Simulation summary

Calculations on ZrCd3 intermetallic in Pm-3m, #221 with LAK yield a unit cell volume (Z = 1) of 91.09 Å³ and a volume per atom of 22.77 Å³. Calculations on Hf3TeSe2S3 in Cc with r2SCAN+rVV10 yield a unit cell volume (36 atoms) of 924.5 Å³ and a volume per atom of 25.68 Å³. Calculations on RhYPO in P4/nmm, #129 with PBEsol yield a volume of the conventional unit cell of 120.9 Å³ and a number of atoms in the cell of 8. With PET-MAD-S 1.6 (machine-learned potential), we obtain for Sr4PbS5 (strontium lead sulfide) in I4/mmm, #139 a unit-cell volume (20 atoms) of 549.1 Å³ and a volume per atom of 27.45 Å³. With r2SCAN, we obtain for MoIr2 in Pnma a cell volume of 174.4 Å³ and a number of atoms in the cell of 12. Calculations on natisite-type lithium vanadyl silicate with PBE yield a conventional cell volume (18 atoms) of 184.9 Å³. Calculations on NiIrZnSn in F-43m with r2SCAN yield a conventional cell volume (16 atoms) of 233.1 Å³ and a volume per atom of 14.57 Å³. With PET-OMat-S (machine-learned potential), we obtain for VSi4C5 in R3m, #160 a conventional cell volume (hexagonal axes) of 321.6 Å³ and a number of formula units Z of 3. Calculations on silicon hexaboride in Pm-3m, #221 with vdW-DF3-opt2 yield a unit cell volume (7 atoms) of 70.14 Å³. Calculations on TiSiC2 in P63mc, #186 with AM05 yield a unit cell volume (Z = 2) of 92.80 Å³. With PBEsol, we obtain for YSrNO in P4/mmm, #123 a unit cell volume (Z = 1) of 62.14 Å³. Calculations on K3Ir(CN)6 in Pbcn with r2SCAN yield a cell volume of 1208 Å³, a number of atoms in the cell of 64 and a volume per atom of 18.87 Å³.